DFT results

RPBE predicts that a (112) slab of ordered Ga0.5Al0.5Sb (P-4m2, tetragonal) has a nitrogen adsorption energy calculated with the RPBE functional of 0.67 eV. RPBE gives a (100) slab of thulium cobalt carbide TmCoC2 (Amm2, orthorhombic) a nitrogen adsorption energy calculated with the RPBE functional of 0.06 eV. RPBE predicts that WRu2Os intermetallic (Cmcm, orthorhombic) (slab: large) (remark: −1.19 eV on another face) has a nitrogen adsorption energy calculated with the RPBE functional of -0.68 eV.